DFT results

orthorhombic In2AlN3 [Cmc21], nitrogen-site carbon, 8b (0.15, 0.18, 0.6)
functional: r2SCAN with HSE06 band edges
relaxation energy (hole capture at charge -1): 0.35 eV
mean phonon energy (hole capture at charge -1): 50 meV
lower bound on the Huang Rhys factor (hole capture at charge -1): 7.0

cubic C [Fd-3m], substitutional copper
functional: DFT-HSE06
relaxation energy (electron capture at charge 0): 0.17 eV
mean phonon energy (electron capture at charge 0): 99 meV
lower bound on the Huang Rhys factor (electron capture at charge 0): 1.7